With r²SCAN with HSE06 band edges, we obtain for a Va$_\text{O}$ center in ilmenite zinc tin trioxide (remark: further charges may be stable) a zero-phonon energy for hole capture at a centre of charge +1 of 2.51 eV, a structural relaxation energy after a defect of charge +1 captures a hole of 1.16 eV, a ⟨ħω⟩ (h⁺ capture, initial q = +1) of 39 meV, a lower limit on the Huang–Rhys factor for hole capture by a center of charge +1 of 29.6, a classical activation energy for non-radiative capture of a hole by the defect with charge +1 of 0.39 eV and a free-to-bound emission peak (radiative hole capture, initial q = +1) of 1.35 eV.

With r²SCAN with HSE06 band edges, we obtain for a Va$_\text{O}$ center in lead uranate (Pbcm, #57) (reduced coordinates (0.3, 0.09, 0.58), position 8e) (remark: further charges may be stable) an E$_{ZPL}$ (electron capture, initial charge +2) of 1.63 eV, a Franck-Condon shift d$_{FC}$ for capture of an electron by a center of charge +2 of 0.59 eV, a classical electron capture barrier for charge state +2 of 0.46 eV and a peak emission energy E$_{em}$ for electron capture at charge +2 (if radiative) of 1.04 eV.

With r²SCAN with HSE06 band edges, we obtain for a Pr$_\text{i}$ center in praseodymium orthoborate (Pnma, #62) a zero-phonon energy for hole capture at a centre of charge +2 of 3.95 eV, a structural relaxation energy after a defect of charge +2 captures a hole of 0.98 eV, a ⟨ħω⟩ (h⁺ capture, initial q = +2) of 59 meV, a classical activation energy for non-radiative capture of a hole by the defect with charge +2 of 2.23 eV, a free-to-bound emission peak (radiative hole capture, initial q = +2) of 2.96 eV and an emission FWHM at 300 K for hole capture in charge state +2 of 0.63 eV.

Calculations on F on O's site in monoclinic AlNbO4 (C2/m) (site 4i at 0.14 0 0.03) with r²SCAN with HSE06 band edges yield a zero-phonon energy for hole capture at a centre of charge 0 of 4.01 eV, a structural relaxation energy after a defect of charge 0 captures a hole of 0.64 eV, a ⟨ħω⟩ (h⁺ capture, initial q = 0) of 98 meV, a lower limit on the Huang–Rhys factor for hole capture by a center of charge 0 of 6.5, a classical activation energy for non-radiative capture of a hole by the defect with charge 0 of 4.39 eV and a free-to-bound emission peak (radiative hole capture, initial q = 0) of 3.36 eV.

Calculations on a Fe$_\text{i}$ center in zinc-blende cadmium monosulfide with hybrid DFT (HSE06) (remark: further charges may be stable) yield a zero-phonon energy for hole capture at a centre of charge +1 of 1.77 eV, a structural relaxation energy after a defect of charge +1 captures a hole of 0.94 eV, a ⟨ħω⟩ (h⁺ capture, initial q = +1) of 22 meV, a lower limit on the Huang–Rhys factor for hole capture by a center of charge +1 of 43.9, a classical activation energy for non-radiative capture of a hole by the defect with charge +1 of 0.18 eV and a free-to-bound emission peak (radiative hole capture, initial q = +1) of 0.83 eV.

Calculations on a F$_\text{i}$ center in barium hexafluorohafnate (Cmme, #67) with r²SCAN with HSE06 band edges yield an E$_{ZPL}$ (electron capture, initial charge 0) of 7.09 eV, a Franck-Condon shift d$_{FC}$ for capture of an electron by a center of charge 0 of 2.59 eV, an average vibrational quantum for electron capture by a centre of charge 0 of 53 meV, a lower-bound Huang-Rhys factor for capture of an electron by the defect with charge 0 of 48.7, a classical electron capture barrier for charge state 0 of 1.96 eV and a peak emission energy E$_{em}$ for electron capture at charge 0 (if radiative) of 4.50 eV.

Calculations on a Va$_\text{O}$ center in Al$_{6}$O$_{11}$Sr$_{2}$ (Pnnm, #58) (8h site at (0.15, 0.95, 0.16)) with r²SCAN with HSE06 band edges (remark: further charges may be stable) yield a zero-phonon energy for hole capture at a centre of charge +1 of 3.14 eV, a structural relaxation energy after a defect of charge +1 captures a hole of 1.74 eV, a ⟨ħω⟩ (h⁺ capture, initial q = +1) of 57 meV, a classical activation energy for non-radiative capture of a hole by the defect with charge +1 of 0.28 eV, a free-to-bound emission peak (radiative hole capture, initial q = +1) of 1.41 eV and an emission FWHM at 300 K for hole capture in charge state +1 of 0.83 eV.

Calculations on a Va$_\text{O}$ center in lanthanum copper oxysulfide (P4/nmm, #129) with r²SCAN with HSE06 band edges (remark: further charges may be stable) yield an E$_{ZPL}$ (electron capture, initial charge +2) of 1.58 eV, a Franck-Condon shift d$_{FC}$ for capture of an electron by a center of charge +2 of 0.61 eV, an average vibrational quantum for electron capture by a centre of charge +2 of 34 meV, a lower-bound Huang-Rhys factor for capture of an electron by the defect with charge +2 of 17.8, a classical electron capture barrier for charge state +2 of 0.38 eV and a peak emission energy E$_{em}$ for electron capture at charge +2 (if radiative) of 0.97 eV.

With r²SCAN with HSE06 band edges, we obtain for a Ti$_\text{Nb}$ center in trilithium niobate (P2/c, #13) (remark: further charges may be stable) an E$_{ZPL}$ (electron capture, initial charge 0) of 4.11 eV, a Franck-Condon shift d$_{FC}$ for capture of an electron by a center of charge 0 of 1.49 eV, an average vibrational quantum for electron capture by a centre of charge 0 of 63 meV, a lower-bound Huang-Rhys factor for capture of an electron by the defect with charge 0 of 23.5, a classical electron capture barrier for charge state 0 of 1.15 eV and a peak emission energy E$_{em}$ for electron capture at charge 0 (if radiative) of 2.62 eV.

With r²SCAN with HSE06 band edges, we obtain for Sb on Zn's site in Li3Zn2SbO6 (C2/m) (remark: further charges may be stable) a zero-phonon energy for hole capture at a centre of charge +1 of 2.61 eV, a structural relaxation energy after a defect of charge +1 captures a hole of 1.27 eV, a ⟨ħω⟩ (h⁺ capture, initial q = +1) of 64 meV, a lower limit on the Huang–Rhys factor for hole capture by a center of charge +1 of 19.9, a classical activation energy for non-radiative capture of a hole by the defect with charge +1 of 0.35 eV and a free-to-bound emission peak (radiative hole capture, initial q = +1) of 1.34 eV.

Calculations on a C$_\text{O}$ center in AgLa$_{2}$OP$_{2}$ (C2/m, #12) with r²SCAN with HSE06 band edges (remark: further charges may be stable) yield an E$_{ZPL}$ (electron capture, initial charge -1) of 0.40 eV, a Franck-Condon shift d$_{FC}$ for capture of an electron by a center of charge -1 of 0.21 eV, an average vibrational quantum for electron capture by a centre of charge -1 of 27 meV, a lower-bound Huang-Rhys factor for capture of an electron by the defect with charge -1 of 8.0 and a classical electron capture barrier for charge state -1 of 0.04 eV.

Calculations on a Hf$_\text{i}$ center in hafnium zirconate (P$\bar{1}$, #2) with r²SCAN with HSE06 band edges (remark: further charges may be stable) yield a zero-phonon energy for hole capture at a centre of charge +3 of 3.03 eV, a structural relaxation energy after a defect of charge +3 captures a hole of 0.83 eV, a free-to-bound emission peak (radiative hole capture, initial q = +3) of 2.19 eV and an emission FWHM at 300 K for hole capture in charge state +3 of 0.59 eV.